Simulation summary

1. Au₂AgRbSe₂ [C2/m]: DFT-LDA volume of the conventional unit cell 317.7 Å³, number of formula units Z 2
2. W₃Hf [P4/mmm]: optB88-vdW cell volume V (4 atoms) 68.49 Å³
3. Mg₃SSe₂ [Immm]: SOGGA11 unit-cell volume (12 atoms) 233.1 Å³, volume per atom 19.42 Å³
4. WTaS₂Se₂ [P3m1]: r2SCAN+D3(BJ) conventional cell volume 239.8 Å³, number of atoms in the cell 12